We ran PBEsol on rhombohedral Hg3S2Se (R3m) and found that its unit cell volume (hexagonal axes, 18 atoms) is 476.9 Å³.

We ran PBEsol on orthorhombic Ru2PtNi (Pmmm) and found that its unit cell volume (4 atoms) is 52.32 Å³.

We ran PBEsol on orthorhombic MnCoPtNi (Pmm2) and found that its unit cell volume (4 atoms) is 49.04 Å³ and its volume per atom is 12.26 Å³.

When trigonal CoAu3Cu2Sn6 (P-3m1) is calculated with PET-OMat-S (machine-learned potential), the unit cell volume (12 atoms) is 252.3 Å³.

When CuZn2CdO4 (Pm) is calculated with PBE (remark: doubtful: the cell isn't fully relaxed), the unit cell volume is 107.1 Å³, the number of formula units Z is 1 and the volume per atom is 13.38 Å³.

When orthorhombic ScMgGe (Pnma) is calculated with r²SCAN, the unit cell volume (Z = 4) is 234.2 Å³.

We ran r²SCAN on orthorhombic Lu2Cr3O12 (Fddd) and found that its unit cell volume is 1816 Å³ and its number of formula units Z is 8.

When tetragonal LaNi4P3 (P4/mmm) is calculated with r²SCAN, the unit cell volume (8 atoms) is 116.8 Å³.

We ran r²SCAN on Sr3Pd20Si6 (Fm-3m) and found that its unit cell volume is 1883 Å³, its number of formula units Z is 4 and its volume per atom is 16.23 Å³.

When tetragonal V7W (I4/mmm) is calculated with HISS, the unit cell volume is 213.4 Å³ and the number of atoms in the cell is 16.

We ran SevenNet-l3i5 (machine-learned potential) on orthorhombic Hf3Pt2PdZnIn2 (Amm2) and found that its unit cell volume (18 atoms) is 337.4 Å³ and its volume per atom is 18.74 Å³.

When monoclinic Sr3Al2As3P (C2) is calculated with BEEF-vdW, the unit cell volume is 976.1 Å³ and the number of formula units Z is 4.

When trigonal Cs2PaF6 (P-3m1) is calculated with r²SCAN+rVV10, the unit cell volume (9 atoms) is 182.7 Å³.

We ran r²SCAN on orthorhombic Tm2AuSi3 (Imm2) and found that its unit cell volume is 229.1 Å³, its number of atoms in the cell is 12 and its volume per atom is 19.09 Å³.

We ran PET-OMat-S (machine-learned potential) on trigonal RbScGeBr6 (P312) and found that its unit cell volume is 342.2 Å³ and its number of formula units Z is 1.

When tetragonal La2Hf (I4/mmm) is calculated with r²SCAN+rVV10, the unit cell volume is 182.8 Å³ and the number of atoms in the cell is 6.

We ran r²SCAN on AuSiAs (Pca21) and found that its unit cell volume (Z = 4) is 254.5 Å³.

When monoclinic Li3GaAl2O6 (C2/m) is calculated with PBE, the unit cell volume is 209.2 Å³, the number of formula units Z is 2 and the volume per atom is 8.715 Å³.

When hexagonal BaGeCl6 (P6_3/m) is calculated with r²SCAN+rVV10, the unit cell volume is 434.2 Å³ and the number of formula units Z is 2.

We ran MS2 on Li2PtGa (F-43m) and found that its unit cell volume (Z = 4) is 216.2 Å³ and its volume per atom is 13.51 Å³.

When monoclinic CaGeSe2 (Pm) is calculated with r²SCAN, the unit cell volume (Z = 1) is 101.8 Å³.

We ran PET-OMAD-S+D3(BJ) (machine-learned potential) on Sc2SnSe5 (P-1) and found that its unit cell volume is 190.8 Å³ and its number of formula units Z is 1.

We ran PBEsol on cubic Sc2AgGa (Fm-3m) and found that its unit cell volume (Z = 4) is 302.3 Å³ and its volume per atom is 18.90 Å³.

When trigonal InAl3N3As (P3m1) is calculated with optB88-vdW, the unit cell volume is 119.1 Å³ and the number of atoms in the cell is 8.

We ran r²SCAN on monoclinic Li2SnO3 (C2/c) and found that its unit cell volume (48 atoms) is 476.6 Å³ and its volume per atom is 9.930 Å³.

We ran PBEsol on orthorhombic Ba3Rh3Cu2IrSn6 (F222) (remark: doubtful: it relaxed to a cell whose proportions differ from the given one's by over 8%) and found that its unit cell volume is 1412 Å³ and its number of atoms in the cell is 60.

We ran Stillinger-Weber (force field) on monoclinic ZnCd3Se2S2 (Pm) and found that its unit cell volume is 199.1 Å³ and its number of formula units Z is 1.

We ran PBEsol on trigonal TaTi2C3 (P-3m1) and found that its unit cell volume is 61.73 Å³ and its number of formula units Z is 1.

We ran EAM (force field) on tetragonal Co4Pd4PtNi4 (I4/m) and found that its unit cell volume is 328.0 Å³, its number of formula units Z is 2 and its volume per atom is 12.61 Å³.

We ran LDA+SOC on CsCl-type LuZn and found that its unit cell volume is 38.75 Å³ and its number of atoms in the cell is 2.

We ran r²SCAN on rhombohedral In2Al3Sb5 (R3m) and found that its unit cell volume (hexagonal axes) is 949.6 Å³ and its number of formula units Z is 3.

When tetragonal Zr2PdNi3In2 (P-4m2) is calculated with BLYP, the unit cell volume (8 atoms) is 138.1 Å³.